With PBEsol+DMFT, we obtain for CdV₂S₆ (C2/m, No. 12) an electronic specific heat coefficient of 5.499 mJ/(mol K²).

With r2SCAN+rVV10, we obtain for amorphous Ta52Bi35Ge13 oxide (remark: a learned potential made the glass) a vibrational entropy at 300 K of 2.75 k_B per atom and an E_ZPE of 65.9 meV/atom.

With PBEsol+DMFT, we obtain for the (101) surface of CaLaCo4P4 (P4/mmm) (3.5 Å film) an electronic specific heat coefficient of 82.66 mJ/(mol K²).

With r2SCAN+U, we obtain for Cr2TeO6 (P42/mnm) an isochoric heat capacity CV at T = 50 K of 9.9 J/(mol K), an isochoric heat capacity CV at T = 100 K of 45.0 J/(mol K), an isochoric heat capacity CV at T = 200 K of 113.4 J/(mol K), an isochoric heat capacity CV at T = 298 K of 155.7 J/(mol K), an isochoric heat capacity CV at T = 600 K of 202.5 J/(mol K) and an isochoric heat capacity CV at T = 1000 K of 216.0 J/(mol K).

With DFT (r2SCAN), we obtain for Ti3Zn2Ga (Cmmm) an energy above the convex hull of 12 meV/atom, an energy of cohesion of 3.67 eV per atom, a total density of states (TDOS) at EF of 0.43 per eV per atom, a Sommerfeld constant without mass enhancement of 6.12 mJ/(mol K²) and a mass per unit volume of 6.16 g/cm3.

With PBEsol+DMFT, we obtain for BaFeCuGa5 (C2/m) an electronic specific heat coefficient of 20.832 mJ/(mol K²).

With DFT (r2SCAN), we obtain for RhIrAl2 (P4/mmm) an energy above the convex hull of 0.0 meV/atom, an energy of cohesion of 6.04 eV per atom, a total density of states (TDOS) at EF of 0.26 per eV per atom, a Sommerfeld constant without mass enhancement of 2.40 mJ/(mol K²), a mass per unit volume of 10.9 g/cm3 and a heat of formation with spin-orbit effects included of -1.089 eV per atom.

Calculations on CoNiSi₄ (R3̄m, No. 166) with PBEsol, quasi-harmonic to first order, at constant pressure, with the electrons' part, if any yield a molar heat capacity Cp at 300 K using the PBEsol functional of 129.0 J/(mol K).

Calculations on Ba₈RhAu₂Sn (P2/m, No. 10) with DFT (r2SCAN) yield an energy above the convex hull of 89 meV/atom, an energy of cohesion of 3.11 eV per atom, a total density of states (TDOS) at EF of 0.85 per eV per atom, a Sommerfeld constant without mass enhancement of 24.1 mJ/(mol K²), a mass per unit volume of 4.82 g/cm3 and a heat of formation with spin-orbit effects included of -0.454 eV per atom.

With DFT (r2SCAN), we obtain for PtAsP (P2₁/c, No. 14) an energy above the convex hull of 54 meV/atom, an energy of cohesion of 4.62 eV per atom, a total density of states (TDOS) at EF of 0.04 per eV per atom, a Sommerfeld constant without mass enhancement of 0.27 mJ/(mol K²), a mass per unit volume of 9.61 g/cm3 and a heat of formation with spin-orbit effects included of -0.638 eV per atom.

With DFT (r2SCAN), we obtain for Ni3Sn4 with Pd on 4 of 9 Ni sites a relative volume change upon formation from the pure elements of -9.68 %, a formation energy of -0.357 eV/atom and an energy relative to competing phases of 0.0078 eV/atom.

With DFT (r2SCAN), we obtain for Sc2MgGa2 (P4/mbm) an energy above the convex hull of 0.0 meV/atom, an energy of cohesion of 3.66 eV per atom, a total density of states (TDOS) at EF of 0.63 per eV per atom, a Sommerfeld constant without mass enhancement of 7.45 mJ/(mol K²) and a mass per unit volume of 4.24 g/cm3.